Crystal, Symmetry, Functional, Result
monoclinic Rb₃ThPu₂Se₆, C2/m, r2SCAN+rVV10, "sizes of spin moments (with spin-orbit coupling, Pu) 4.95 μB; net spin moment (with spin-orbit coupling) 10.70 μB per formula unit"
orthorhombic NiUSe₃, Pnma, r2SCAN, "sizes of spin moments (with spin-orbit coupling, U) 1.88 μB; net spin moment (with spin-orbit coupling) 1.89 μB per formula unit"
cubic Ba₂AlUS₆, Fm-3m, r2SCAN, "sizes of spin moments (with spin-orbit coupling, U) 1.04 μB"
CePt3Be2, P6/mmm, r2SCAN, "sizes of spin moments (with spin-orbit coupling, Ce) 0.91 μB"
NpAm2O6, P-3m1, r2SCAN, "sizes of spin moments (with spin-orbit coupling, Np) 2.10 μB; sizes of spin moments (with spin-orbit coupling, Am) 4.80 μB; net spin moment (with spin-orbit coupling) 12.55 μB per formula unit"
monoclinic Na₃Sc₂TiTe₆, C2/m, r2SCAN+rVV10, "sizes of spin moments (with spin-orbit coupling, Ti) 0.91 μB"
tetragonal MnNiIr₂, P4/mmm, r2SCAN, "sizes of spin moments (with spin-orbit coupling, Mn) 3.32 μB; net spin moment (with spin-orbit coupling) 3.16 μB per formula unit"
monoclinic KSnVSe₄, Pm, r2SCAN+rVV10, "sizes of spin moments (with spin-orbit coupling, V) 1.75 μB"
monoclinic CsAcMnS₄, P2₁/m, r2SCAN+rVV10, "sizes of spin moments (with spin-orbit coupling, Mn) 2.69 μB"
monoclinic Cs₂MnI₄, P2₁/m, r2SCAN+U+rVV10, "sizes of spin moments (with spin-orbit coupling, Mn) 4.48 μB"
Ti3CoAu, Cmcm, r2SCAN, "sizes of spin moments (with spin-orbit coupling, Co) 1.40 μB; net spin moment (with spin-orbit coupling) 1.29 μB per formula unit"
orthorhombic Ti₆Rh₅Pt, Immm, r2SCAN, "sizes of spin moments (with spin-orbit coupling, Ti) 0.38 μB"
monoclinic Tl₃CeBr₆, P2₁/c, r2SCAN+U, "sizes of spin moments (with spin-orbit coupling, Ce) 1.00 μB; net spin moment (with spin-orbit coupling) 0.99 μB per formula unit"
TlCr3V2S8, Cm, r2SCAN, "sizes of spin moments (with spin-orbit coupling, Cr) 2.68 μB"
Cs4NaPa3Se8, R-3m, r2SCAN+rVV10, "sizes of spin moments (with spin-orbit coupling, Pa) 1.03 μB"
orthorhombic U₃Ni₄P₄, Immm, r2SCAN, "sizes of spin moments (with spin-orbit coupling, U) 1.99 μB"